Calculated properties

[r2SCAN+U and HSE06] KFeMo2O8 (P-3m1): highest longitudinal-optic (LO) polar mode frequency = 977 cm^-1
[r2SCAN] Ti3GeO8 (#21): highest longitudinal-optic (LO) polar mode frequency = 851 cm^-1
[r2SCAN+U and HSE06] Na3Fe5O9 (#15): highest longitudinal-optic (LO) polar mode frequency = 766 cm^-1
[r2SCAN] Sr2(NO3)(OH)3 (#189): highest longitudinal-optic (LO) polar mode frequency = 3798 cm^-1
[r2SCAN] Li2SiF6 (#150): highest longitudinal-optic (LO) polar mode frequency = 847 cm^-1
[r2SCAN] YRhF6 (#148): highest longitudinal-optic (LO) polar mode frequency = 631 cm^-1
[r2SCAN] Y3AuO6 (#2): highest longitudinal-optic (LO) polar mode frequency = 686 cm^-1
[r2SCAN] Na3RhCl6 (#163): highest longitudinal-optic (LO) polar mode frequency = 325 cm^-1
[r2SCAN] Li4Sr3Si2N6 (#12): highest longitudinal-optic (LO) polar mode frequency = 913 cm^-1
[r2SCAN] Ba2Sc2O5 (#123): highest longitudinal-optic (LO) polar mode frequency = 800 cm^-1
[PBEsol+U] γ-Ti3O5 (C2/c): highest longitudinal-optic (LO) polar mode frequency = 827 cm^-1
[r2SCAN] Sc2SiO4(CO3) (#2): highest longitudinal-optic (LO) polar mode frequency = 1571 cm^-1
[r2SCAN] ε-Bi2O3: highest longitudinal-optic (LO) polar mode frequency = 606 cm^-1
[r2SCAN and r2SCAN+rVV10] Ba4OBr6 (#186): highest longitudinal-optic (LO) polar mode frequency = 347 cm^-1
[r2SCAN and r2SCAN+rVV10] Ba2LaGaSe5 (#2): highest longitudinal-optic (LO) polar mode frequency = 280 cm^-1
[r2SCAN] cubic Sc2O3: highest longitudinal-optic (LO) polar mode frequency = 719 cm^-1
[r2SCAN] BaNd2PdO5 (#127): highest longitudinal-optic (LO) polar mode frequency = 685 cm^-1
[r2SCAN+rVV10 and HSE06] KMnSb (#129): highest longitudinal-optic (LO) polar mode frequency = 202 cm^-1
[r2SCAN+U and HSE06] Sr2NiUO6 (#14): highest longitudinal-optic (LO) polar mode frequency = 692 cm^-1
[r2SCAN+U and HSE06] SrMo2O2(P2O7)2 (P21/c): highest longitudinal-optic (LO) polar mode frequency = 1271 cm^-1
[r2SCAN and r2SCAN+rVV10] ZnMoTeO6 (#18): highest longitudinal-optic (LO) polar mode frequency = 982 cm^-1
[r2SCAN] double perovskite Sr2SmSbO6: highest longitudinal-optic (LO) polar mode frequency = 701 cm^-1
[r2SCAN] orthorhombic YF3: highest longitudinal-optic (LO) polar mode frequency = 526 cm^-1
[r2SCAN] HfTi2Ni4Sb4 (#121): highest longitudinal-optic (LO) polar mode frequency = 288 cm^-1